DFT results

PET-OMAD-S (machine-learned potential) run on SrCu2S2 (P-3m1) finished: volume of the conventional unit cell = 89.15 Å³, number of atoms in the cell = 5, volume per atom = 17.83 Å³
r2SCAN+D3(BJ) run on TiPt3SSe7 (Pm) finished: volume of the conventional unit cell = 256.7 Å³, number of atoms in the cell = 12
PBEsol run on Sc-Ta-Ru-Fe compound ScTaRuFe (P4mm) finished: unit-cell volume (Z = 1) = 59.56 Å³
TM run on barium tantalum tin oxide (Ba2TaSnO6) (P4/mmm) finished: volume of the unit cell = 145.7 Å³, number of atoms in the cell = 10
LDA run on cobalt platinum silicide (Co2PtSi6) (Immm) finished: cell volume = 241.0 Å³, number of formula units Z = 2
PBEsol run on SrGeO2 (P21/m) finished: unit cell volume = 144.1 Å³, number of atoms in the cell = 8
r2SCAN+SOC run on Cu2CdSnSe2Te2 (Fmm2) finished: volume of the conventional unit cell = 874.5 Å³, number of formula units Z = 4
PET-OMat-S (machine-learned potential) run on Co2PGe (P-6m2) finished: unit cell volume = 51.31 Å³, number of formula units Z = 1
r2SCAN run on Hf2TiNi2Pd2P4 (Pm) finished: cell volume V = 165.7 Å³, number of atoms in the cell = 11
r2SCAN+rVV10 run on RbBr2F (P4/mmm) finished: unit-cell volume = 115.1 Å³, number of formula units Z = 1
PET-OMat-S (machine-learned potential) run on La-Pd-Cu-Li compound LaPdCuLi (R3m) finished: cell volume (hexagonal axes) = 243.2 Å³, number of atoms in the cell = 12, volume per atom = 20.27 Å³
r2SCAN run on potassium telluride (K2Te3) (Immm) finished: cell volume (10 atoms) = 371.5 Å³
r2SCAN+D4 run on cubic Laves phase LuFe2 finished: conventional cell volume (Z = 8) = 372.2 Å³
HSEsol run on indium gallium bismuth phosphide (In8Ga24BiP31) (R3m) finished: volume of the conventional unit cell (hexagonal axes) = 4109 Å³, number of atoms in the cell = 192, volume per atom = 21.40 Å³
PBE run on cubic perovskite CsCdF3 finished: cell volume V (Z = 1) = 94.73 Å³, volume per atom = 18.95 Å³
PET-MAD-S 1.6 (machine-learned potential) run on RbGeCl3 (P21/m) finished: unit cell volume = 313.5 Å³, number of atoms in the cell = 10
r2SCANh run on double perovskite Ba2MnWO6 finished: cell volume = 550.0 Å³, number of atoms in the cell = 40
r2SCAN run on tungsten niobium silicide (WNbSi4) (P4/nmm) finished: unit cell volume = 167.8 Å³, number of formula units Z = 2
EAM (force field) run on CoAg3Cu2 (C2/m) finished: unit cell volume = 176.4 Å³, number of atoms in the cell = 12, volume per atom = 14.70 Å³
HSE06 run on indium tin oxide (In3SnO6) (R-3) finished: volume of the conventional unit cell (hexagonal axes, Z = 6) = 807.0 Å³
PET-OMAD-S (machine-learned potential) run on ZrTiAs2Se2 (C2/m) finished: unit-cell volume (24 atoms) = 449.7 Å³, volume per atom = 18.74 Å³
PBEsol run on chalcopyrite CuAlSe2 (I-42d) finished: unit cell volume = 341.5 Å³, number of formula units Z = 4, volume per atom = 21.34 Å³
rVV10 run on C5H10N2NiO8 (P-1) finished: unit cell volume (Z = 2) = 485.2 Å³, volume per atom = 9.331 Å³
HSE06+D3 run on CrTe16Se7O56 (Cm) finished: unit cell volume = 2397 Å³, number of formula units Z = 2, volume per atom = 14.98 Å³